Simulation summary

r2SCAN with HSE06 band edges gives V_N in Ca₃AlN₃ [P2₁/c, no. 14] (site multiplicity 4, Wyckoff letter e, coordinates 0.34 0.07 0.68) an ε(+2/+3) − Ev of 0.46 eV, an Ec − ε(+2/+3) of 3.18 eV, an ε(+1/+2) − Ev of 1.30 eV, an Ec − ε(+1/+2) of 2.34 eV, an ε(0/+1) − Ev of 3.16 eV and an Ec − ε(0/+1) of 0.48 eV.

r2SCAN+U shifted to the HSE06 gap gives LiV(HPO4)(PO4) [P21] a refractive index at 589 nm at 14° to the c axis of 1.82, a refractive index for 589 nm light polarised parallel to the b-axis of 1.86 and an index of refraction at 29° to the a-axis for a wavelength of 589 nm of 2.04.

SevenNet-l3i5 (machine-learned potential) gives ScTlSnBr6 [P312] (+1.5% uniaxial strain along [1-100], other dimensions held) an E_strain of 0.590 meV per atom and a σ (uniaxial, tension positive) of 0.323 GPa.

r2SCAN+rVV10 predicts that K₃Y₃USe₈ [R3̄m, no. 166] has a spacing between the uppermost valence band and the next one of like spin of 0.01 eV.

DFT-HSE06 gives pseudobrookite Ga₂TiO₅ a theoretical smallest valence-to-conduction band separation at the same k-point of 4.78 eV, a theoretical band-gap energy (incl. SOC) of 4.68 eV, a crystal density of 5.02 g/cm³ and an energy above the lowest-energy combination of other phases of 40 meV per atom.

LAK gives Ba₂SrTlO [P4/mmm, no. 123] a volume per atom of 33.3 A^3/atom.

r2SCAN+rVV10 gives LaYPSe [R3m] a reflectance at 450 nm of 29 %, a reflectance at 550 nm of 20 %, a reflectance at 633 nm of 11 % and a reflectance at 650 nm of 9 %.

DFT-r2SCAN predicts that InGa₃O₆ [P1̄, no. 2] has an rms atomic displacement of indium per Cartesian direction at 0 K of 0.033 angstrom, an rms atomic displacement of gallium per Cartesian direction at 0 K of 0.036 angstrom and an rms atomic displacement of oxygen per Cartesian direction at 0 K of 0.053 angstrom.

DFT-r2SCAN predicts that Sc₂Se₂S [C2/m, no. 12] has an electron polaron coupling constant α of 1.54, a polaronic binding energy of a conduction electron of 62 meV, an effective mass of the electron polaron of 1.5 mₑ, a Fröhlich polaron coupling constant for holes of 1.00, a polaronic binding energy of a hole of 40 meV and a polaron-renormalised hole mass of 0.55 mₑ.

DFT-r2SCAN predicts that a neutral Y vacancy in Y5Ru2 [C2/c] (site 8f at 0.22 0.08 0.32, Y-rich) has a formation energy of the unrelaxed defect of 2.97 eV and a ΔM_tot of 0.0 μB.

DFT-r2SCAN gives Ni₃Pd₅ [P4/mmm, no. 123] a real part of the relative permittivity at 633 nm of -16 and a dielectric loss factor ε″ at 633 nm wavelength of 18.

DFT-r2SCAN predicts that Sr on Hf's site next to W on Hf's site in HfZrO4 [Pc] (an ordered alloy) (remark: the host may rearrange around Sr_Hf–W_Hf(+2)) has a pairing energy for Sr_Hf⁰ + W_Hf⁺² → (Sr_Hf-W_Hf)⁺² (isolated defects minus complex) of 0.44 eV.

r2SCAN with spin–orbit coupling gives Sr₆Sn₂NF [Fm3̄m, no. 225] a valence-band spin splitting Δv of 0.00 meV, a spin-splitting parameter α of the valence band of 0.00 eV Å, a conduction-band spin splitting Δc of 0.00 meV and a spin-splitting strength α in the conduction band of 0.00 eV Å.

DFT-r2SCAN predicts that Sc4AsPSe2 [P2/m] has an imaginary part of the interband dielectric function at 0.5 eV of 3.6, an imaginary part of the interband dielectric function at 0.75 eV of 2.0, an imaginary part of the interband dielectric function at 1 eV of 7.9, an imaginary part of the interband dielectric function at 1.25 eV of 4.7, an imaginary part of the interband dielectric function at 1.5 eV of 3.3 and an imaginary part of the interband dielectric function at 2 eV of 5.2.

DFT-r2SCAN predicts that La₂IrAl₃ [P6₃/mmc, no. 194] has a D(EF) with spin-orbit interaction of 0.52 per eV per atom and an E_coh (SOC) of 4.86 eV/atom.

r2SCAN with HSE06 band edges predicts that Mg_Na in NaBa₄Sb₃O₁₂ [Im3̄m, no. 229] (in the growth limit that most favours this defect) (remark: further charges may be stable) has an E_form at the VBM (q = +1) of -2.67 eV and an E_form at the VBM (q = 0) of 0.91 eV.